SiS2 (P42/nmc, No. 137) / PBEsol / density: 2.40 g/cm³ / energy above competing phases: 67 meV/atom [measured: SiS2 (orthorhombic, Ibam): density 2.02 g/cm³]
HgCdS2 (P-4m2, No. 115) / r²SCAN+rVV10 / density: 6.19 g/cm³ / energy above competing phases: 26 meV/atom / cohesive energy: 2.54 eV/atom